Q: What does r²SCAN+rVV10 give for orthorhombic BaSrMgTe₃ (space group No. 62) (evaluated at temperature T = 600 K)?
A: The a-axis phonon thermal conductivity κph is 0.48 W m⁻¹ K⁻¹, the lattice thermal conductivity κl in the b direction is 0.78 W m⁻¹ K⁻¹ and the phonon thermal conductivity parallel to c is 0.46 W m⁻¹ K⁻¹.

Task: estimate the r2SCAN meta-GGA result for hexagonal CaGa₂P₂ (space group No. 194) (evaluated at temperature T = 300 K).
Answer: κL 9.8 W m⁻¹ K⁻¹, phonon thermal conductivity of the isotopically pure crystal 10 W m⁻¹ K⁻¹, lattice thermal conductivity at a grain size of 100 nm 6.0 W m⁻¹ K⁻¹, thermal diffusivity of the lattice 5.4 mm²/s, volumetric heat capacity at constant volume 1.80 MJ/(m³ K) and anharmonic phonon line width in % of frequency (heat-capacity-weighted average) 0.88

Task: estimate the r2SCAN meta-GGA result for rhombohedral Sr₃TbRhO₆ (space group No. 167) (evaluated at temperature T = 300 K).
Answer: a-axis phonon thermal conductivity κph 4.2 W m⁻¹ K⁻¹, lattice thermal conductivity κl in the b direction 4.2 W m⁻¹ K⁻¹ and phonon thermal conductivity parallel to c 7.4 W m⁻¹ K⁻¹

Task: estimate the r²SCAN+U result for hexagonal YVO₃ (space group No. 185) (evaluated at temperature T = 300 K).
Answer: κL 11 W m⁻¹ K⁻¹, phonon thermal conductivity of the isotopically pure crystal 11 W m⁻¹ K⁻¹, lattice thermal conductivity at a grain size of 100 nm 6.2 W m⁻¹ K⁻¹, thermal diffusivity of the lattice 4.2 mm²/s, volumetric heat capacity at constant volume 2.60 MJ/(m³ K) and anharmonic phonon line width in % of frequency (heat-capacity-weighted average) 1.8

Q: What does r²SCAN+U give for orthorhombic CaMnSnO₄ (space group No. 74) (evaluated at temperature T = 600 K)?
A: The a-axis phonon thermal conductivity κph is 4.5 W m⁻¹ K⁻¹, the lattice thermal conductivity κl in the b direction is 3.1 W m⁻¹ K⁻¹ and the phonon thermal conductivity parallel to c is 3.1 W m⁻¹ K⁻¹.

Q: What does r2SCAN meta-GGA give for tetragonal Ag₂BeGeO₄ (space group No. 82) (evaluated at temperature T = 300 K)?
A: The a-axis phonon thermal conductivity κph is 1.9 W m⁻¹ K⁻¹, the lattice thermal conductivity κl in the b direction is 1.9 W m⁻¹ K⁻¹ and the phonon thermal conductivity parallel to c is 1.3 W m⁻¹ K⁻¹.

Task: estimate the r2SCAN meta-GGA result for Ba2Pd(AsO4)2 (space group C2/m) (at 300 K).
Answer: κL 2.7 W m⁻¹ K⁻¹, phonon thermal conductivity of the isotopically pure crystal 2.7 W m⁻¹ K⁻¹, lattice thermal conductivity at a grain size of 100 nm 2.0 W m⁻¹ K⁻¹, thermal diffusivity of the lattice 1.5 mm²/s, volumetric heat capacity at constant volume 1.81 MJ/(m³ K) and anharmonic phonon line width in % of frequency (heat-capacity-weighted average) 2.9

Q: What does r2SCAN meta-GGA give for tetragonal PtGaTaO₆ (space group No. 102) (evaluated at temperature T = 300 K)?
A: The κL is 14 W m⁻¹ K⁻¹, the phonon thermal conductivity of the isotopically pure crystal is 14 W m⁻¹ K⁻¹, the lattice thermal conductivity at a grain size of 100 nm is 7.7 W m⁻¹ K⁻¹, the thermal diffusivity of the lattice is 5.1 mm²/s, the volumetric heat capacity at constant volume is 2.79 MJ/(m³ K) and the anharmonic phonon line width in % of frequency (heat-capacity-weighted average) is 1.3.

Q: What does r2SCAN meta-GGA give for rhombohedral CaHgO₂ (space group No. 166) (evaluated at temperature T = 300 K)?
A: The κL is 17 W m⁻¹ K⁻¹, the phonon thermal conductivity of the isotopically pure crystal is 17 W m⁻¹ K⁻¹, the lattice thermal conductivity at a grain size of 100 nm is 10 W m⁻¹ K⁻¹, the thermal diffusivity of the lattice is 8.4 mm²/s, the volumetric heat capacity at constant volume is 2.00 MJ/(m³ K) and the anharmonic phonon line width in % of frequency (heat-capacity-weighted average) is 2.2.

Task: estimate the r2SCAN meta-GGA result for Bi2TiO5 (space group Cmc21) (at 300 K).
Answer: κL 1.3 W m⁻¹ K⁻¹, phonon thermal conductivity of the isotopically pure crystal 1.3 W m⁻¹ K⁻¹, lattice thermal conductivity at a grain size of 100 nm 1.2 W m⁻¹ K⁻¹, thermal diffusivity of the lattice 0.62 mm²/s, volumetric heat capacity at constant volume 2.16 MJ/(m³ K) and anharmonic phonon line width in % of frequency (heat-capacity-weighted average) 6.0

Q: What does r2SCAN meta-GGA give for monoclinic Rb₃TlIn₂O₆ (space group No. 12) (evaluated at temperature T = 600 K)?
A: The a-axis phonon thermal conductivity κph is 2.5 W m⁻¹ K⁻¹, the lattice thermal conductivity κl in the b direction is 2.4 W m⁻¹ K⁻¹ and the phonon thermal conductivity parallel to c is 2.0 W m⁻¹ K⁻¹.

Task: estimate the r2SCAN meta-GGA result for rhombohedral Mg₂InTaO₆ (space group No. 146) (evaluated at temperature T = 300 K).
Answer: a-axis phonon thermal conductivity κph 8.5 W m⁻¹ K⁻¹, lattice thermal conductivity κl in the b direction 8.5 W m⁻¹ K⁻¹ and phonon thermal conductivity parallel to c 9.0 W m⁻¹ K⁻¹

Q: What does r²SCAN+rVV10 give for orthorhombic KNaSe (space group No. 62) (evaluated at temperature T = 300 K)?
A: The κL is 1.8 W m⁻¹ K⁻¹, the phonon thermal conductivity of the isotopically pure crystal is 1.8 W m⁻¹ K⁻¹, the lattice thermal conductivity at a grain size of 100 nm is 1.5 W m⁻¹ K⁻¹, the thermal diffusivity of the lattice is 1.2 mm²/s, the volumetric heat capacity at constant volume is 1.46 MJ/(m³ K) and the anharmonic phonon line width in % of frequency (heat-capacity-weighted average) is 2.3.

Task: estimate the r²SCAN+U result for triclinic SrNi₂(PO₄)₂ (space group No. 2) (evaluated at temperature T = 600 K).
Answer: a-axis phonon thermal conductivity κph 1.7 W m⁻¹ K⁻¹, lattice thermal conductivity κl in the b direction 1.3 W m⁻¹ K⁻¹ and phonon thermal conductivity parallel to c 1.3 W m⁻¹ K⁻¹

Task: estimate the r²SCAN+rVV10 result for orthorhombic RbMgAuSe₂ (space group No. 67) (evaluated at temperature T = 300 K).
Answer: κL 0.65 W m⁻¹ K⁻¹, phonon thermal conductivity of the isotopically pure crystal 0.67 W m⁻¹ K⁻¹, lattice thermal conductivity at a grain size of 100 nm 0.59 W m⁻¹ K⁻¹, thermal diffusivity of the lattice 0.46 mm²/s, volumetric heat capacity at constant volume 1.43 MJ/(m³ K) and anharmonic phonon line width in % of frequency (heat-capacity-weighted average) 6.5

Q: What does r2SCAN meta-GGA give for güggenite (Cu₂MgO₃) (evaluated at temperature T = 300 K)?
A: The κL is 18 W m⁻¹ K⁻¹, the phonon thermal conductivity of the isotopically pure crystal is 18 W m⁻¹ K⁻¹, the lattice thermal conductivity at a grain size of 100 nm is 8.9 W m⁻¹ K⁻¹, the thermal diffusivity of the lattice is 5.4 mm²/s, the volumetric heat capacity at constant volume is 3.31 MJ/(m³ K) and the anharmonic phonon line width in % of frequency (heat-capacity-weighted average) is 1.5.

Task: estimate the r2SCAN meta-GGA result for CuMnSbS4 (space group Imma) (at 600 K) (remark: metallic, and in good metals electrons carry most of the heat; the lattice part leaves out scattering by electrons, so may be too high).
Answer: κL 1.9 W m⁻¹ K⁻¹, phonon thermal conductivity of the isotopically pure crystal 1.9 W m⁻¹ K⁻¹, lattice thermal conductivity at a grain size of 100 nm 1.4 W m⁻¹ K⁻¹, thermal diffusivity of the lattice 0.93 mm²/s, volumetric heat capacity at constant volume 2.07 MJ/(m³ K) and anharmonic phonon line width in % of frequency (heat-capacity-weighted average) 8.0

Q: What does r2SCAN meta-GGA give for Mg2ZnF6 (space group P-3m1) (at 300 K)?
A: The κL is 4.1 W m⁻¹ K⁻¹, the phonon thermal conductivity of the isotopically pure crystal is 4.1 W m⁻¹ K⁻¹, the lattice thermal conductivity at a grain size of 100 nm is 3.2 W m⁻¹ K⁻¹, the thermal diffusivity of the lattice is 1.3 mm²/s, the volumetric heat capacity at constant volume is 3.04 MJ/(m³ K) and the anharmonic phonon line width in % of frequency (heat-capacity-weighted average) is 2.2.

Task: estimate the r2SCAN meta-GGA result for BaCoOS (space group Cmcm) (at 300 K).
Answer: κL 3.6 W m⁻¹ K⁻¹, phonon thermal conductivity of the isotopically pure crystal 3.6 W m⁻¹ K⁻¹, lattice thermal conductivity at a grain size of 100 nm 2.5 W m⁻¹ K⁻¹, thermal diffusivity of the lattice 1.8 mm²/s, volumetric heat capacity at constant volume 1.95 MJ/(m³ K) and anharmonic phonon line width in % of frequency (heat-capacity-weighted average) 2.7

Task: estimate the r²SCAN+U result for orthorhombic Sr₃LaMnCrO₈ (space group No. 38) (evaluated at temperature T = 600 K).
Answer: κL 3.0 W m⁻¹ K⁻¹, phonon thermal conductivity of the isotopically pure crystal 3.0 W m⁻¹ K⁻¹, lattice thermal conductivity at a grain size of 100 nm 2.4 W m⁻¹ K⁻¹, thermal diffusivity of the lattice 1.0 mm²/s, volumetric heat capacity at constant volume 2.99 MJ/(m³ K) and anharmonic phonon line width in % of frequency (heat-capacity-weighted average) 5.0

Q: What does r2SCAN meta-GGA give for rhombohedral Sr₃In(BO₃)₃ (space group No. 148) (evaluated at temperature T = 300 K)?
A: The a-axis phonon thermal conductivity κph is 1.7 W m⁻¹ K⁻¹, the lattice thermal conductivity κl in the b direction is 1.7 W m⁻¹ K⁻¹ and the phonon thermal conductivity parallel to c is 2.1 W m⁻¹ K⁻¹.

Task: estimate the r2SCAN meta-GGA result for rhombohedral Ba₄PdO₆ (space group No. 167) (evaluated at temperature T = 600 K).
Answer: a-axis phonon thermal conductivity κph 1.5 W m⁻¹ K⁻¹, lattice thermal conductivity κl in the b direction 1.5 W m⁻¹ K⁻¹ and phonon thermal conductivity parallel to c 1.8 W m⁻¹ K⁻¹

Task: estimate the r2SCAN meta-GGA result for wurtzite AlN (space group P63mc) (at 600 K).
Answer: a-axis phonon thermal conductivity κph 130 W m⁻¹ K⁻¹, lattice thermal conductivity κl in the b direction 130 W m⁻¹ K⁻¹ and phonon thermal conductivity parallel to c 120 W m⁻¹ K⁻¹

Q: What does r2SCAN meta-GGA give for hexagonal Tb₃CuSnS₇ (space group No. 173) (evaluated at temperature T = 300 K)?
A: The κL is 1.1 W m⁻¹ K⁻¹, the phonon thermal conductivity of the isotopically pure crystal is 1.1 W m⁻¹ K⁻¹, the lattice thermal conductivity at a grain size of 100 nm is 0.86 W m⁻¹ K⁻¹, the thermal diffusivity of the lattice is 0.62 mm²/s, the volumetric heat capacity at constant volume is 1.77 MJ/(m³ K) and the anharmonic phonon line width in % of frequency (heat-capacity-weighted average) is 2.2.

Q: What does r2SCAN meta-GGA give for monoclinic Cu₂(AsO₄)Cl (space group No. 11) (evaluated at temperature T = 600 K)?
A: The a-axis phonon thermal conductivity κph is 1.2 W m⁻¹ K⁻¹, the lattice thermal conductivity κl in the b direction is 1.7 W m⁻¹ K⁻¹ and the phonon thermal conductivity parallel to c is 2.2 W m⁻¹ K⁻¹.

Q: What does r²SCAN+rVV10 give for 1T-Gd2CCl2 (space group P-3m1) (at 300 K)?
A: The κL is 6.0 W m⁻¹ K⁻¹, the phonon thermal conductivity of the isotopically pure crystal is 6.1 W m⁻¹ K⁻¹, the lattice thermal conductivity at a grain size of 100 nm is 3.9 W m⁻¹ K⁻¹, the thermal diffusivity of the lattice is 3.6 mm²/s, the volumetric heat capacity at constant volume is 1.68 MJ/(m³ K) and the anharmonic phonon line width in % of frequency (heat-capacity-weighted average) is 1.9.

Q: What does r2SCAN meta-GGA give for Dy2SnS5 (space group Pbam) (at 600 K)?
A: The κL is 1.8 W m⁻¹ K⁻¹, the phonon thermal conductivity of the isotopically pure crystal is 1.9 W m⁻¹ K⁻¹, the lattice thermal conductivity at a grain size of 100 nm is 1.5 W m⁻¹ K⁻¹, the thermal diffusivity of the lattice is 0.95 mm²/s, the volumetric heat capacity at constant volume is 1.95 MJ/(m³ K) and the anharmonic phonon line width in % of frequency (heat-capacity-weighted average) is 4.1.

Task: estimate the r²SCAN+U result for rhombohedral CoSc₂TiO₆ (space group No. 146) (evaluated at temperature T = 300 K).
Answer: κL 8.2 W m⁻¹ K⁻¹, phonon thermal conductivity of the isotopically pure crystal 8.2 W m⁻¹ K⁻¹, lattice thermal conductivity at a grain size of 100 nm 5.2 W m⁻¹ K⁻¹, thermal diffusivity of the lattice 2.9 mm²/s, volumetric heat capacity at constant volume 2.87 MJ/(m³ K) and anharmonic phonon line width in % of frequency (heat-capacity-weighted average) 2.0

Task: estimate the r²SCAN+rVV10 result for hexagonal K₆MnS₄ (space group No. 186) (evaluated at temperature T = 300 K).
Answer: κL 1.4 W m⁻¹ K⁻¹, phonon thermal conductivity of the isotopically pure crystal 1.4 W m⁻¹ K⁻¹, lattice thermal conductivity at a grain size of 100 nm 1.1 W m⁻¹ K⁻¹, thermal diffusivity of the lattice 1.0 mm²/s, volumetric heat capacity at constant volume 1.37 MJ/(m³ K) and anharmonic phonon line width in % of frequency (heat-capacity-weighted average) 3.1

Q: What does r2SCAN meta-GGA give for trigonal Ho₂O₂Se (space group No. 164) (evaluated at temperature T = 600 K)?
A: The a-axis phonon thermal conductivity κph is 8.1 W m⁻¹ K⁻¹, the lattice thermal conductivity κl in the b direction is 8.1 W m⁻¹ K⁻¹ and the phonon thermal conductivity parallel to c is 5.0 W m⁻¹ K⁻¹.

Q: What does r²SCAN+U give for trigonal Ba₃Nb₂MoO₉ (space group No. 164) (evaluated at temperature T = 300 K) (remark: metallic, and in good metals electrons carry most of the heat; the lattice part leaves out scattering by electrons, so may be too high)?
A: The κL is 8.3 W m⁻¹ K⁻¹, the phonon thermal conductivity of the isotopically pure crystal is 8.4 W m⁻¹ K⁻¹, the lattice thermal conductivity at a grain size of 100 nm is 5.5 W m⁻¹ K⁻¹, the thermal diffusivity of the lattice is 3.4 mm²/s, the volumetric heat capacity at constant volume is 2.45 MJ/(m³ K) and the anharmonic phonon line width in % of frequency (heat-capacity-weighted average) is 1.6.

Task: estimate the r2SCAN meta-GGA result for orthorhombic CuCrSnS₄ (space group No. 74) (evaluated at temperature T = 600 K).
Answer: a-axis phonon thermal conductivity κph 4.2 W m⁻¹ K⁻¹, lattice thermal conductivity κl in the b direction 3.9 W m⁻¹ K⁻¹ and phonon thermal conductivity parallel to c 3.8 W m⁻¹ K⁻¹